Task: estimate the r2SCAN result for monoclinic Ca3Ag4Ga2 in No. 12.
Answer: B0 53 GPa

Task: estimate the LDA result for hexagonal ScCd2 in No. 191.
Answer: B0 82 GPa